First-principles data

| Crystal | Space group | System | Theory | Remark | Result |
|---|---|---|---|---|---|
| InBiSSe2 | P3m1 | - | HSE06 | doubtful: it includes the strain energy of another functional's geometry | formation energy per atom -0.48 eV atom⁻¹ |
| RbYF4 | Cmcm | - | HSE06 | - | calculated smallest direct band-gap energy Eg,dir 8.32 eV; calculated Eg (with SOC) 8.32 eV |
| La3Sb5O12 | I-43m | - | r2SCAN | - | shortest Sb–O distance 1.96 angstrom; shortest La–O distance 2.38 angstrom |
| CdSb2O4 | P42/mbc | temperature: 900, bands: hse06, carriers: holes, doping: 19 | phonons at Γ and the response to a field (r²SCAN) | - | static dielectric constant used in AMSET 9.8; effective polar-mode energy Epo 34 meV |
| NaCm(SeO4)2 | P-1 | - | HSE06 | - | calculated bandgap energy 5.50 eV |
| (11-20) CsNaHgF6 surface | P312 | 5.9 Å thick film | r2SCAN | doubtful: the gap is so narrow that the bands may be crossed or inverted | calculated direct gap Eg,dir 0.123 eV |
| MoSe2 | C2/m | - | r²SCAN+rVV10 | - | shortest bond length from Mo to its first coordination sphere 2.501 angstrom; longest Mo bond length in the first coordination shell 2.799 angstrom |
| (010) YbH2O2Cl surface | P21/m | 3.5 Å thick film | r2SCAN | doubtful | calculated bandgap energy 0.00 eV |